Computed values

Formula & Space group & System & Functional & Remark & Result \\
\hline
MnTiV4O12 & C2 & - & r²SCAN+U & - & quadrupole coupling size (Ti) 13.6 MHz; highest NQR line (Ti) 2.86 MHz \\
Ca$_2$SrBaSb$_2$O & I4mm & - & r²SCAN+rVV10 shifted to the HSE06 gap & - & calculated onset above band gap 0.02 eV; onset of direct absorption at 10 per μm 2.60 eV; direct absorption at 589 nm 6.6 per μm; efficiency of an ideal solar cell 0.5 μm thick by direct absorption 32.1 % \\
silver tetracyanoborate & P-43m & +1.6% uniaxial strain along [001], other dimensions held & DD-r²SCANH & doubtful: the step to a band edge, which was taken from another method's bands, may not hold here & calculated band gap 8.68 eV \\
Sn$_4$In$_2$Pd$_5$Ni & Immm & - & HISS & - & volume 19.6 Å³ per atom \\